Simulation summary

1. YTa(PO4)2(SO4) in Cc: r2SCAN energy separation ΔE to the next valence band 0.20 eV
2. KEr(SeO4)2 in P-3: r2SCAN energy separation ΔE to the next valence band 0.00 eV
3. lanthanum gallium aluminum sulfide LaGa2AlS6 in C2/c: r2SCAN energy separation ΔE to the next valence band 0.19 eV
4. Rb2BaMgCl6 in P21/c: r2SCAN+rVV10 energy separation ΔE to the next valence band 0.00 eV
5. Ge2ClF4 in P1: r2SCAN energy separation ΔE to the next valence band 0.12 eV
6. NaInPo2 in I4/mcm: r2SCAN+rVV10 energy separation ΔE to the next valence band 0.01 eV
7. La2SeF4 in R-3m: r2SCAN energy separation ΔE to the next valence band 0.00 eV
8. francium thallium sulfide FrTlS in Pnma: r2SCAN+rVV10 energy separation ΔE to the next valence band 0.00 eV
9. barium tantalum molybdenum nitride Ba2TaMoN5 in Cmc21: r2SCAN energy separation ΔE to the next valence band 0.14 eV
10. K2Ca6Si4O15 in P2/c: r2SCAN energy separation ΔE to the next valence band 0.00 eV
11. Li4SnSb2 in R-3m: r2SCAN energy separation ΔE to the next valence band 0.44 eV
12. cadmium palladium oxide CdPdO3 in R-3: r2SCAN energy separation ΔE to the next valence band 0.30 eV
13. CaLaAsS in R3m: r2SCAN+rVV10 energy separation ΔE to the next valence band 0.00 eV
14. Ce2CdN2Te2 in P42/nmc: r2SCAN energy separation ΔE to the next valence band 0.00 eV
15. NaTb(SO4)2·H2O in P3121: r2SCAN energy separation ΔE to the next valence band 0.00 eV
16. TaSbO4 in P-1: r2SCAN energy separation ΔE to the next valence band 0.20 eV